Simulation summary

Q: What does HSE06 with spin–orbit coupling give for holes in spinel zinc indate?
A: The 900 K Seebeck coefficient when doped to 1e+18 carriers per cubic centimeter is 917 μV/K, the 900 K Seebeck coefficient when doped to 1e+19 carriers per cubic centimeter is 719 μV/K, the 900 K Seebeck coefficient when doped to 1e+20 carriers per cubic centimeter is 521 μV/K and the 900 K Seebeck coefficient when doped to 1e+21 carriers per cubic centimeter is 322 μV/K.

Task: estimate the HSE06 with spin–orbit coupling result for holes in Ca1 Cu1 Sc1 Se1 Te2 [Cmcm].
Answer: 900 K Seebeck coefficient when doped to 1e+18 carriers per cubic centimeter 504 μV/K, 900 K Seebeck coefficient when doped to 1e+19 carriers per cubic centimeter 388 μV/K, 900 K Seebeck coefficient when doped to 1e+20 carriers per cubic centimeter 211 μV/K and 900 K Seebeck coefficient when doped to 1e+21 carriers per cubic centimeter 77 μV/K

Q: What does r2SCAN with spin–orbit coupling give for holes in rock-salt SnSe [Fm-3m] (remark: The undoped crystal's own electrons and holes change the coefficient by 10 μV/K or more up to 10¹⁸ per cm³ at 300 K, up to 10¹⁹ at 600 K and up to 10²⁰ at 900 K, and the second set's often at heavier doping and lower temperature too. Those values, of which some even have their sign reversed, hang on the gap, and on giving electrons and holes the same relaxation time. r2SCAN usually makes a gap too narrow. HSE06 gives these bands a gap of 0.20 eV)?
A: The 900 K Seebeck coefficient when doped to 1e+18 carriers per cubic centimeter is -6 μV/K, the 900 K Seebeck coefficient when doped to 1e+19 carriers per cubic centimeter is 20 μV/K, the 900 K Seebeck coefficient when doped to 1e+20 carriers per cubic centimeter is 163 μV/K and the 900 K Seebeck coefficient when doped to 1e+21 carriers per cubic centimeter is 103 μV/K.

Task: estimate the r2SCAN with spin–orbit coupling result for holes in Ba3SrBi2O9 [P-3m1] (remark: The undoped crystal's own electrons and holes change the coefficient by 10 μV/K or more up to 10¹⁸ per cm³ at 600 K and up to 10²⁰ at 900 K, and the second set's often at heavier doping and lower temperature too. Those values, of which some even have their sign reversed, hang on the gap, and on giving electrons and holes the same relaxation time. r2SCAN usually makes a gap too narrow).
Answer: 900 K Seebeck coefficient when doped to 1e+18 carriers per cubic centimeter -269 μV/K, 900 K Seebeck coefficient when doped to 1e+19 carriers per cubic centimeter 104 μV/K, 900 K Seebeck coefficient when doped to 1e+20 carriers per cubic centimeter 445 μV/K and 900 K Seebeck coefficient when doped to 1e+21 carriers per cubic centimeter 260 μV/K